{"formula": "Zr2Ru5ZnB2", "sg": "P4/mbm", "xc": "DFT (r2SCAN)", "energy above hull [meV/atom]": 0.0, "cohesive energy [eV/atom]": 6.24, "states at Fermi level [per eV per atom]": 0.71, "unenhanced Sommerfeld coefficient [mJ/(mol K²)]": 16.8, "density [g/cm³]": 9.67}
{"formula": "Ca2MgAg3", "sg": "P6_3/mmc", "xc": "DFT (r2SCAN)", "energy above hull [meV/atom]": 26, "cohesive energy [eV/atom]": 2.66, "states at Fermi level [per eV per atom]": 0.59, "unenhanced Sommerfeld coefficient [mJ/(mol K²)]": 8.28, "density [g/cm³]": 5.20}
{"formula": "CoPtGe4", "sg": "R-3m", "xc": "DFT (r2SCAN)", "energy above hull [meV/atom]": 57, "cohesive energy [eV/atom]": 4.47, "states at Fermi level [per eV per atom]": 0.23, "unenhanced Sommerfeld coefficient [mJ/(mol K²)]": 3.18, "density [g/cm³]": 9.23, "formation energy with spin-orbit coupling [eV/atom]": -0.147}
{"formula": "Sr2MgPd2", "sg": "C2/m", "xc": "DFT (r2SCAN)", "energy above hull [meV/atom]": 10, "cohesive energy [eV/atom]": 3.26, "states at Fermi level [per eV per atom]": 0.43, "unenhanced Sommerfeld coefficient [mJ/(mol K²)]": 5.05, "density [g/cm³]": 5.21}
{"formula": "η-Mo4Co2C", "xc": "DFT (r2SCAN)", "energy above hull [meV/atom]": 47, "cohesive energy [eV/atom]": 5.67, "states at Fermi level [per eV per atom]": 0.52, "unenhanced Sommerfeld coefficient [mJ/(mol K²)]": 8.54, "density [g/cm³]": 9.60}
{"formula": "Ba2Ni3CuSi2", "sg": "P3m1", "xc": "DFT (r2SCAN)", "energy above hull [meV/atom]": 34, "cohesive energy [eV/atom]": 4.31, "states at Fermi level [per eV per atom]": 0.61, "unenhanced Sommerfeld coefficient [mJ/(mol K²)]": 11.44, "density [g/cm³]": 5.90}
{"formula": "Y3Ni2Sn3", "sg": "Cmcm", "xc": "DFT (r2SCAN)", "energy above hull [meV/atom]": 2, "cohesive energy [eV/atom]": 4.67, "states at Fermi level [per eV per atom]": 0.37, "unenhanced Sommerfeld coefficient [mJ/(mol K²)]": 7.04, "density [g/cm³]": 6.96, "formation energy with spin-orbit coupling [eV/atom]": -0.743}
{"formula": "AgZn3Al", "sg": "Cm", "xc": "DFT (r2SCAN)", "energy above hull [meV/atom]": 40, "cohesive energy [eV/atom]": 2.17, "states at Fermi level [per eV per atom]": 0.25, "unenhanced Sommerfeld coefficient [mJ/(mol K²)]": 2.95, "density [g/cm³]": 7.25}
{"formula": "MgMnNi4", "sg": "F-43m", "xc": "DFT (r2SCAN)", "energy above hull [meV/atom]": 36, "cohesive energy [eV/atom]": 4.09, "states at Fermi level [per eV per atom]": 0.74, "unenhanced Sommerfeld coefficient [mJ/(mol K²)]": 10.44, "density [g/cm³]": 7.01}
{"formula": "MgTi4GaN2", "sg": "P-6m2", "xc": "DFT (r2SCAN)", "energy above hull [meV/atom]": 60, "cohesive energy [eV/atom]": 5.28, "states at Fermi level [per eV per atom]": 0.55, "unenhanced Sommerfeld coefficient [mJ/(mol K²)]": 10.32, "density [g/cm³]": 4.74}
{"formula": "Fe4Ni5Pt2", "sg": "C2/m", "xc": "DFT (r2SCAN)", "energy above hull [meV/atom]": 107, "cohesive energy [eV/atom]": 4.95, "states at Fermi level [per eV per atom]": 0.72, "unenhanced Sommerfeld coefficient [mJ/(mol K²)]": 18.7, "density [g/cm³]": 11.31, "formation energy with spin-orbit coupling [eV/atom]": -0.103}
{"formula": "TaV5C6", "sg": "C2/m", "xc": "DFT (r2SCAN)", "energy above hull [meV/atom]": 84, "cohesive energy [eV/atom]": 6.95, "states at Fermi level [per eV per atom]": 0.42, "unenhanced Sommerfeld coefficient [mJ/(mol K²)]": 11.8, "density [g/cm³]": 7.52, "formation energy with spin-orbit coupling [eV/atom]": -0.536}
{"formula": "Ca2Cu4ZnGe3", "sg": "P-4m2", "xc": "DFT (r2SCAN)", "energy above hull [meV/atom]": 34, "cohesive energy [eV/atom]": 3.65, "states at Fermi level [per eV per atom]": 0.39, "unenhanced Sommerfeld coefficient [mJ/(mol K²)]": 9.2, "density [g/cm³]": 6.00}
{"formula": "TaNbIr2", "sg": "P4/mmm", "xc": "DFT (r2SCAN)", "energy above hull [meV/atom]": 16, "cohesive energy [eV/atom]": 7.78, "states at Fermi level [per eV per atom]": 0.71, "unenhanced Sommerfeld coefficient [mJ/(mol K²)]": 6.68, "density [g/cm³]": 17.26, "formation energy with spin-orbit coupling [eV/atom]": -0.617}
{"formula": "Mn2Ni2IrPtAl2", "sg": "P-4m2", "xc": "DFT (r2SCAN)", "energy above hull [meV/atom]": 26, "cohesive energy [eV/atom]": 5.14, "states at Fermi level [per eV per atom]": 0.45, "unenhanced Sommerfeld coefficient [mJ/(mol K²)]": 8.40, "density [g/cm³]": 10.47, "formation energy with spin-orbit coupling [eV/atom]": -0.665}
{"formula": "Pd6B", "sg": "C2/c", "xc": "DFT (r2SCAN)", "energy above hull [meV/atom]": 0.0, "cohesive energy [eV/atom]": 4.60, "states at Fermi level [per eV per atom]": 0.55, "unenhanced Sommerfeld coefficient [mJ/(mol K²)]": 9.03, "density [g/cm³]": 10.99}